We ran r²SCAN+rVV10 on monoclinic RbAgZnCl4 (P2_1/m) and found that its distance to the convex hull is 17 meV atom⁻¹, its E_coh is 3.04 eV atom⁻¹ and its calculated density is 3.68 g/cm³.
When hexagonal Pb5V3O12Cl (P6_3/m) is calculated with r2SCAN, the distance to the convex hull is 0.0 meV atom⁻¹, the E_coh is 5.08 eV atom⁻¹, the calculated density is 6.86 g/cm³ and the SOC-corrected formation energy is -1.975 eV atom⁻¹. In the lab, it shows a density of 7 g/cm³ (vanadinite).
When triclinic C23H28NO3P (P1) is calculated with r²SCAN+rVV10, the distance to the convex hull is 180 meV atom⁻¹, the E_coh is 4.81 eV atom⁻¹ and the calculated density is 1.31 g/cm³.
When cubic EuMgNiH4 (P2_13) is calculated with r2SCAN, the distance to the convex hull is 0.0 meV atom⁻¹, the E_coh is 3.04 eV atom⁻¹ and the calculated density is 5.09 g/cm³.
We ran r²SCAN+rVV10 on C14H16N2NiO6 (P21/c) and found that its distance to the convex hull is 137 meV atom⁻¹, its E_coh is 4.95 eV atom⁻¹ and its calculated density is 1.85 g/cm³.
When cubic Li4Ge (P2_13) is calculated with r2SCAN, the distance to the convex hull is 3 meV atom⁻¹, the E_coh is 2.37 eV atom⁻¹ and the calculated density is 2.06 g/cm³.
We ran r2SCAN on monoclinic KTl2PdF6 (P2_1/c) and found that its distance to the convex hull is 53 meV atom⁻¹, its E_coh is 3.45 eV atom⁻¹, its calculated density is 6.16 g/cm³ and its SOC-corrected formation energy is -1.979 eV atom⁻¹.
We ran r2SCAN on orthorhombic SmBiW2O9 (Pnma) (remark: 4f levels left out) and found that its distance to the convex hull is 4 meV atom⁻¹, its calculated density is 7.85 g/cm³ and its SOC-corrected formation energy is -2.455 eV atom⁻¹.